First-principles data

compound & space group & system & functional & theoretical Kane energy E$_P$ of the lowest direct interband transition [eV] \\
\hline
(POCl$_3$)(Cl$_2$) & Pc & gap: HSE06, wavelength: 589, thickness: 500 & r²SCAN+D4 & 0.05 \\
Ba$_2$Cu$_2$HgO$_4$ & C2/m & - & r2SCAN & 0.44 \\
KCO & I4/mmm & - & r2SCAN & 0.20 \\
Rb$_2$KMoF$_6$ & Fm$\bar{3}$m & gap: HSE06, wavelength: 589, thickness: 500 & r2SCAN & 0.00 \\